We ran r2SCAN+U on Fe2SiO4 [Pnma] and found that its NN Si–O separation is 1.63 Å and its NN Fe–O separation is 2.06 Å. When C15H12Cl2N2 [P-1] is calculated with r2SCAN+rVV10, the NN C–H separation is 1.08 Å, the shortest C–C distance is 1.38 Å, the NN C–N separation is 1.42 Å and the NN C–Cl separation is 1.74 Å. We ran r2SCAN+U on AcMnAsO6 [P312] and found that its NN As–O separation is 1.84 Å, its NN Mn–O separation is 1.90 Å and its NN Ac–O separation is 2.52 Å. When the lithium magnesium protactinium telluride Li2MgPaTe4 [P2/m] is calculated with r2SCAN+rVV10, the NN Li–Te separation is 2.97 Å, the NN Mg–Te separation is 2.97 Å and the NN Pa–Te separation is 3.04 Å. When ZnHfTeO6 [P-31c] is calculated with r2SCAN, the NN Te–O separation is 1.93 Å, the NN Hf–O separation is 2.09 Å and the NN Zn–O separation is 2.19 Å. We ran r2SCAN+rVV10 on the Rb-Na-Ag-Bi compound Rb3NaAg2Bi2 [Pm] and found that its NN Ag–Bi separation is 2.77 Å, its NN Na–Bi separation is 3.52 Å, its NN Rb–Bi separation is 3.57 Å, its NN Rb–Na separation is 3.67 Å and its shortest Rb–Rb distance is 3.78 Å. We ran r2SCAN on Fe2SbAs3 [Pm] and found that its NN Fe–As separation is 2.31 Å and its NN Fe–Sb separation is 2.50 Å. When the Zr-Pd-Pt compound Zr6PdPt [I4/mmm] is calculated with r2SCAN, the NN Zr–Pd separation is 2.89 Å, the NN Zr–Pt separation is 2.89 Å and the shortest Zr–Zr distance is 3.12 Å.